First-principles data

## Mg2Cd4S3Se3 (Cm)
PBEsol results
unit cell volume (Z = 2): 487.8 Å³

## germanium carbide (GeC) (P3m1)
PBEsol results
unit cell volume: 118.8 Å³
number of formula units Z: 5

## Ta2Nb2Ir5 (Immm)
HSE06 results
unit cell volume: 282.1 Å³
number of formula units Z: 2

## CaHfTa2O8 (P2)
PBE0 results
unit cell volume: 148.6 Å³
number of atoms in the cell: 12

## CdCu2ZnO4 (Pmmm)
rev-vdW-DF2 results
unit cell volume: 97.71 Å³
number of formula units Z: 1

## Ti6Ni5Pt (P-1)
r²SCAN results
unit cell volume (Z = 1): 165.4 Å³
volume per atom: 13.78 Å³

## MnCdCl2 (C2/m)
HSE06 results
remark: doubtful: it relaxed to a cell whose proportions differ from the given one's by over 8%
unit cell volume (8 atoms): 246.0 Å³

## HfNb2Te9 (P21/m)
r2SCAN+rVV10 results
unit cell volume: 672.5 Å³
number of atoms in the cell: 24
volume per atom: 28.02 Å³

## Mg7Zn2Al2 (C2/m)
r²SCAN results
unit cell volume (22 atoms): 432.3 Å³

## B-vanadium pentoxide (C2/c)
PBEsol results
unit cell volume: 283.0 Å³
number of formula units Z: 4

## ZrSn2S6 (R-3)
rVV10 results
unit cell volume (hexagonal axes, 27 atoms): 641.5 Å³
volume per atom: 23.76 Å³

## Bi2Sb2S3Te3 (R-3m)
rVV10 results
unit cell volume (hexagonal axes): 906.7 Å³
number of formula units Z: 3

## TaFeB (P-62m)
PBEsol results
unit cell volume: 96.03 Å³
number of atoms in the cell: 9

## Fe3Si4 (C2/m)
SevenNet-l3i5 (machine-learned potential) results
unit cell volume (Z = 2): 174.9 Å³
volume per atom: 12.49 Å³

## RbNaCdTe2 (P2/c)
PBEsol results
unit cell volume: 351.2 Å³
number of atoms in the cell: 10
volume per atom: 35.12 Å³

## BaPbWO6 (P312)
PBEsol results
unit cell volume: 146.8 Å³
number of formula units Z: 1

## KLaZrTiO6 (P2/m)
r²SCAN results
unit cell volume: 130.2 Å³
number of formula units Z: 1

## Mg2Zn3SeS4 (Cm)
r2SCAN+rVV10 results
unit cell volume: 423.8 Å³
number of formula units Z: 2
volume per atom: 21.19 Å³

## Pb4CdTe5 (I4/m)
PBEsol results
unit cell volume: 642.8 Å³
number of atoms in the cell: 20
volume per atom: 32.14 Å³

## NaO4Cl (I-42m)
MS2 results
unit cell volume (12 atoms): 156.5 Å³

## lanthanum fluoride (LaF3) (P6_3/mmc)
HSE06 results
unit cell volume: 110.3 Å³
number of formula units Z: 2
volume per atom: 13.78 Å³

## Zn2InAl2 (I4/mmm)
PBEsol results
unit cell volume (10 atoms): 181.2 Å³
volume per atom: 18.12 Å³

## NbNi5Ga4 (P6_3/mmc)
r²SCAN results
unit cell volume: 250.6 Å³
number of formula units Z: 2

## Na2Mg6(CO3)7 (P-62c)
HSE06 results
unit cell volume: 694.1 Å³
number of atoms in the cell: 72